DFT results

* IrSbS in P21/c, temperature: 300: r²SCAN largest eigenvalue of κ_lat (r2SCAN, phonon BTE, T = 300 K) 27.24 W/m·K, direction-averaged phonon thermal conductivity of the isotopically pure crystal at 300 K from the Boltzmann transport equation with r2SCAN 25.18 W/m·K, relative weight of four-phonon processes in the scattering of heat-conducting phonons at 300 K (r2SCAN Boltzmann transport) 3 %, phonon mean free path at which the normalized cumulative κ_L reaches 0.5 (BTE with r2SCAN, T = 300 K) 127.9 nm
* CaGaAlAs2 in R3m, temperature: 300, grain: 50: r²SCAN+rVV10 largest eigenvalue of κ_lat (r2SCAN, phonon BTE, T = 300 K) 7.55 W/m·K, direction-averaged phonon thermal conductivity of the isotopically pure crystal at 300 K from the Boltzmann transport equation with r2SCAN 7.22 W/m·K, relative weight of four-phonon processes in the scattering of heat-conducting phonons at 300 K (r2SCAN Boltzmann transport) 6 %, phonon mean free path at which the normalized cumulative κ_L reaches 0.5 (BTE with r2SCAN, T = 300 K) 58.9 nm, phonon thermal conductivity at 50 nm grain size normalized to the bulk value (r2SCAN with dispersion, 300 K) 49 %